Gd3CoNi (C2/m, no. 12) by r²SCAN → unit-cell volume (Z = 4) 465.8 Å³
SnRe2O6 (C2/m, no. 12) by r²SCAN → volume of the conventional unit cell (Z = 2) 197.8 Å³
InAlGa2P4 (Pmm2, no. 25) by PBEsol → volume of the unit cell 171.4 Å³, number of formula units Z 1
Ag3TeO4F (P-43m) by SevenNet-0 (machine-learned potential) → unit-cell volume (Z = 1) 150.2 Å³